DFT results

* BaRh$_3$Ge$_2$ (Imma, No. 74): r2SCAN meta-GGA colour CIELAB (L*) 77, colour CIELAB (a*) -1, colour CIELAB (b*) 4, colour CIELAB (C*) 4
* manganese(III) arsenate (P2$_1$/c, No. 14): r2SCAN meta-GGA formation energy -1.65 eV/atom
* WMnPd$_6$ (P4/mmm, No. 123): r2SCAN meta-GGA resistivity times mean free path along worst axis 65.0 ×10⁻¹⁶ Ω m², spin polarisation of current 26 %
* In$_4$SnSe$_8$ (R3m, No. 160), -1.5% uniaxial strain along [1-100]: DFT (PBEsol) density of states within about 0.4 eV of the Fermi level 0.363 states/eV per atom, energy relative to the unstrained cell 0.661 meV/atom, uniaxial stress, positive in tension -0.501 GPa